Q: What does r²SCAN give for gadolinium bismuth gold oxide (GdBi2AuO6) in P2/m (at 300 K)?
A: The lattice contribution to the thermal conductivity is 5.3 W/mK, the isotopically pure lattice thermal conductivity is 5.3 W/mK, the phonon thermal conductivity for a grain size of 100 nm is 3.6 W/mK, the phononic thermal diffusivity is 2.3 mm²/s, the volumetric heat capacity at constant volume is 2.29 MJ/(m³ K) and the heat-capacity-weighted anharmonic linewidth (% of frequency) is 3.3.

Task: estimate the r2SCAN+rVV10 with HSE06 band edges result for a vacancy on the H sublattice (V_H) in C13H8AgF3N2O3S2 in P-1 (site 2i at 0.47 0.64 0.51).
Answer: number of singly occupied orbitals in the +1 charge state 0.00, number of singly occupied orbitals in the 0 charge state 1 and number of singly occupied orbitals in the -1 charge state 0.00

Task: estimate the HSEsol result for the Sr-Ag-Ga compound Sr2AgGa in Fm-3m.
Answer: calculated band-gap energy 0.00 eV

Task: estimate the r²SCAN result for thulium molybdenum selenide (TmMo6Se8) in R-3.
Answer: EFG tensor eigenvalue Vzz for Mo 3.31 ×10²¹ V/m², quadrupole asymmetry parameter for molybdenum 0.88, Mo quadrupolar coupling constant CQ (absolute value) 1.76 MHz and maximum molybdenum nuclear quadrupole resonance (NQR) frequency 0.475 MHz

Q: What does r2SCAN+U give for Th4UO10 in R-3m?
A: The me* is 5.50 m_0.

Task: estimate the r2SCAN+rVV10 with HSE06 band edges result for the CdTe(100)/HgCdTe2(001) [zincblende (100)] interface.
Answer: band offset VBM(CdTe) − VBM(HgCdTe2) -0.210 eV and band offset CBM(CdTe) − CBM(HgCdTe2) 0.649 eV

Q: What does G0W0+BSE give for an ultrathin sheet of Cl1 Sb1 Se1 in P63mc (2 layers)?
A: The Eb (lowest direct exciton) is 0.335 eV and the lowest bright exciton energy is 1.769 eV.

Q: What does r2SCAN+rVV10 give for Sb-121 Mossbauer data on strontium gallium antimonide (Sr3GaSb3) in Cmce?
A: The site-averaged isomer shift δIS (rel. to InSb) is 1.00 mm/s.

Q: What does TASK give for magnesium cadmium lead oxide (MgCdPb2O4) in Pmm2 (on the lattice of MgCdSn2O4)?
A: The calculated lowest direct band-gap energy E_dir is 1.975 eV.

Task: estimate the r²SCAN result for Cr2N in P21/c.
Answer: bulk resistivity times mean free path along the axis where the product is largest 172 ×10⁻¹⁶ Ω m²

Task: estimate the r2SCAN+D3(BJ) result for Bi2 Se2 Te1 in Cm.
Answer: ΔHf -0.37 eV/atom
As measured, Bi2 Se2 Te1 (R-3m) has a formation enthalpy of -128 kJ/mol.

Q: What does r²SCAN give for lanthanum niobium oxide (LaNbO3) in P1?
A: The volume is 14.3 Å³ per atom.

Q: What does r²SCAN give for a dilute Si solute in TaB in Cmcm (remark: it replaces B; with a chemical potential of -1.6 eV for the replaced atom)?
A: The solution energy referenced to the solute's elemental chemical potential is 0.26 eV.

Q: What does r2SCAN with HSE06 band edges give for interstitial H in thortveitite (Sc2Si2O7) in C2/m (in the growth that favours it most)?
A: The E_f(q = +1, EF = E_VBM) is -2.09 eV and the E_f(q = -1, EF = E_VBM) is 6.83 eV.

Task: estimate the HSE result for strontium calcium uranium nitride (SrCa3U2N6) in C2/m.
Answer: calculated smallest direct band-gap energy Eg,dir 2.26 eV

Task: estimate the r²SCAN result for the Y-Ni-Sn compound YNiSn in Pnma.
Answer: Drude plasma frequency 3.50 eV, Fermi velocity vF (rms) 4.24 ×10⁵ m/s, ρλ 17.9 ×10⁻¹⁶ Ω m², lowest free-carrier plasma energy 3.07 eV, Drude plasma energy (maximum over directions) 4.21 eV and resistivity × MFP along the best axis 12.0 ×10⁻¹⁶ Ω m²

Q: What does r²SCAN give for the Ag-In-Ga compound Ag3In2Ga in Cmcm?
A: The volume is 20.4 Å³ per atom.

Task: estimate the r²SCAN result for Sc2SeS in P63/mmc.
Answer: bulk resistivity times mean free path along the axis where the product is largest 55.2 ×10⁻¹⁶ Ω m²

Task: estimate the rMS-RPBEl result for NbAuAl2 in P4/mmm.
Answer: ΔHf -0.50 eV/atom

Task: estimate the r²SCAN result for the Ca-Co-Ga compound CaCo2Ga in P63/mmc.
Answer: unscreened Drude plasma energy 4.76 eV, minimum unscreened plasma energy over polarizations 1.06 eV, position of the lowest plasmon resonance 12.73 eV, −Re(ε)/Im(ε) at a wavelength of 633 nm 0.23, solar-weighted absorptance of an optically thick sample 45 % and visible light transmittance of a 10 nm film 35 %

Task: estimate the r²SCAN result for Ca1 H1 Pd2 Sb1 in Cmcm.
Answer: average interband ε₂ between 800 and 2500 nm 14

Task: estimate the r²SCAN result for the Zr-Ga-Al compound ZrGa2Al6 in C2/m.
Answer: occupation n_4d per Zr atom 3.4, centroid of the occupied Zr 4d PDOS (EF = 0) -2.12 eV, occupation n_4s per Ga atom 1.1, centroid of the occupied Ga 4s PDOS (EF = 0) -6.16 eV, occupation n_4p per Ga atom 2.1 and centroid of the occupied Ga 4p PDOS (EF = 0) -3.92 eV

Q: What does r²SCAN give for the Pd-Pt-Ga compound Pd2Pt3Ga in C2/m?
A: The ε1 at 633 nm is -14 and the imaginary part of the dielectric constant at a wavelength of 633 nm is 22.

Q: What does r²SCAN give for cesium gold bromide (Cs3Au2Br) in P4/mmm?
A: The volume is 39.6 Å³ per atom.

Task: estimate the r2SCAN+rVV10 result for amorphous Ta0.61Mg0.39O1.915 (remark: a learned potential made the glass).
Answer: density ρ 6.87 g/cm³

Q: What does HSE give for the vacancy–Mg complex (V_In–Mg_In) in c-indium oxide (remark: Mg_In–v_In(+2) can rearrange into a lower defect; the host may rearrange around Mg_In–v_In(+2); the host may rearrange around Mg_In(+1); v_In(+2) can rearrange into a lower defect; the host may rearrange around v_In(+2))?
A: The complex binding energy (Fermi level at the host's own trapped hole's level, energy cost of separating the pair) is 0.77 eV.

Q: What does r²SCAN give for the (101) surface plane of zirconium tantalum carbide (ZrTa3C4) in I4/mmm (outermost layer TaC, subsurface TaC and TaC)?
A: The work function Φ is 3.74 eV.

Task: estimate the r2SCAN+rVV10 result for Sb-121 Mossbauer data on Ba2 Bi1 Sb1 Se5 in Cmc21.
Answer: Sb IS vs. InSb -6.99 mm/s, Sb quadrupole coupling constant 3.49 mm/s and EFG tensor eigenvalue Vzz for Sb -7.97 ×10²¹ V/m²

Q: What does r²SCAN give for the Pd-Pt-In compound Pd3Pt3In in P63/m?
A: The net magnetization is 0.12 μ_B/atom.

Q: What does r2SCAN+rVV10 give for C16H22N2 in P-1?
A: The C24 is -0.9 GPa, the C25 is 1.1 GPa, the C26 is 0.3 GPa, the C34 is 2.4 GPa, the C35 is -1.0 GPa and the C36 is -0.5 GPa.

Q: What does r2SCAN+U give for potassium vanadium fluoride (KV3F9) in Amm2?
A: The ΔHf is -3.16 eV/atom.

Q: What does r2SCAN+rVV10 give for C8H24O12Si8 in R-3?
A: The H–C nearest-neighbor distance is 1.09 Å and the Si–O nearest-neighbor distance is 1.62 Å.